With r2SCAN meta-GGA, we obtain for Pt1 Sc6 Zn3 (space group P2_1/m) a nearest-neighbour Sc–Pt distance of 2.71 angstrom, a nearest-neighbour Sc–Zn distance of 2.76 angstrom and a Sc–Sc nearest-neighbor distance of 2.97 angstrom.

With EAM (force field), we obtain for Co1 Mo2 Ta3 (space group P4/mmm) a wavenumber of the lowest-lying optical phonon at the Brillouin zone centre (negative if imaginary) of 80.95 cm-1.

Calculations on Ce2Pt3Al5 (space group Cmc21) (no spin) with r2SCAN meta-GGA yield a formation enthalpy of -1.01 eV per atom.

With r2SCAN meta-GGA, we obtain for Ga2 Pd3 Sr3 (space group Pnma) a zz component of the Ga electric-field-gradient tensor in its principal axis system of 4.24 ×10²¹ V/m², an EFG asymmetry (Ga) of 0.90, a Ga quadrupolar coupling magnitude of 17.5 MHz and a frequency of the uppermost Ga NQR line of 9.88 MHz.

With r2SCAN meta-GGA, we obtain for Co4 Fe1 Ga1 (space group C2/m) a highest magnetic moment on any atom of 3.01 μB, a volume magnetization μ_0M of 1.67 T, an absolute spin polarisation at the Fermi level of 57 % and an energy of the lowest non-ferromagnetic order relative to the ferromagnetic state of 52 meV per magnetic atom.

With mBEEF, we obtain for Mo2ReSSe5 (space group Cm) (-2.4% biaxial strain in the (001) plane, other dimensions held) a density of electronic states g(E) within roughly 0.2 eV on either side of the Fermi level of 0.422 states/eV per atom.

Calculations on Ca1 O6 Pa1 W1 (space group P-31c) with r2SCAN meta-GGA yield a volume magnetization μ_0M of 0.091 T.

Calculations on Ca1 Cl6 Cr1 K1 (space group P-31c) with r²SCAN+U+rVV10 yield an effective density of states at the valence band edge at room temperature of 6.8e+20 cm⁻³, a VB1–VB2 splitting in the spin channel of the VBM of 0.00 eV and an energy offset to the valence-band maximum of the other spin channel of 0.27 eV.